Computed values

crystal, space group, functional, result
intermetallic TaFeNiIr, "Pmmm, orthorhombic", r²SCAN, avg. Bader charge (Ta) 1.41 e; avg. Bader charge (Fe) 0.17 e; avg. Bader charge (Ni) -0.31 e; avg. Bader charge (Ir) -1.26 e
YMgCrS4, Imma, r²SCAN, avg. Bader charge (Y) 2.03 e; avg. Bader charge (Mg) 1.69 e; avg. Bader charge (Cr) 1.45 e; avg. Bader charge (S) -1.29 e
cerium niobium tungsten nitride Ce2NbWN6, "P21/c, monoclinic", r²SCAN, avg. Bader charge (Ce) 2.09 e; avg. Bader charge (Nb) 2.42 e; avg. Bader charge (W) 2.56 e; avg. Bader charge (N) -1.53 e
intermetallic Sc3FeRh4, "P4/mmm, tetragonal", r²SCAN, avg. Bader charge (Sc) 1.57 e; avg. Bader charge (Fe) 0.63 e; avg. Bader charge (Rh) -1.34 e